First-principles data

crystal  space group  functional  result
tetragonal Ra3In2O5F2  I4/mmm  DFT-r2SCAN  elastic shear modulus 36 GPa; Young's modulus E 95 GPa
tetragonal BaMg6Ga2  P4/mmm  DFT-r2SCAN  elastic shear modulus 26.4 GPa; Young's modulus E 64.8 GPa; Poisson's ratio σ 0.23; crystal density 3.20 g cm⁻³; bulk modulus B 39.2 GPa; universal elastic anisotropy index 2.1
tetragonal CaRu2Ge2B  P4/mmm  DFT-r2SCAN  elastic shear modulus 87.7 GPa; Young's modulus E 219 GPa; Poisson's ratio σ 0.25; crystal density 6.98 g cm⁻³; bulk modulus B 142 GPa; universal elastic anisotropy index 0.79
tetragonal Ca2CuO2Br2  I4/mmm  r²SCAN+rVV10  elastic shear modulus 31.9 GPa; Young's modulus E 77.5 GPa; Poisson's ratio σ 0.22; crystal density 4.38 g cm⁻³; bulk modulus B 28.1 GPa; universal elastic anisotropy index 3.7
orthorhombic Ca2SnO4  Pbam  DFT-r2SCAN  elastic shear modulus 71 GPa; Young's modulus E 181 GPa
rhombohedral InSnF6  R-3  DFT-r2SCAN  elastic shear modulus 16 GPa; Young's modulus E 29 GPa
monoclinic AgZnGaS3  Cm  r²SCAN+rVV10  elastic shear modulus 25 GPa; Young's modulus E 68 GPa
Al3AsSe3  Cm  r²SCAN+rVV10  elastic shear modulus 28 GPa; Young's modulus E 71 GPa
trigonal Zr2O  P312  DFT-r2SCAN  elastic shear modulus 83 GPa; Young's modulus E 214 GPa
hexagonal PdCu6Ge  P-6m2  DFT-r2SCAN  elastic shear modulus 47.7 GPa; Young's modulus E 130 GPa; Poisson's ratio σ 0.36; crystal density 9.41 g cm⁻³; bulk modulus B 158 GPa; universal elastic anisotropy index 0.27
hexagonal Hf6PdAs2  P-62m  DFT-r2SCAN  elastic shear modulus 78.6 GPa; Young's modulus E 199 GPa; Poisson's ratio σ 0.27; crystal density 12.6 g cm⁻³; bulk modulus B 143 GPa; universal elastic anisotropy index 0.15
trigonal ZrNbMn3Ga  P-3m1  DFT-r2SCAN  elastic shear modulus 84 GPa; Young's modulus E 195 GPa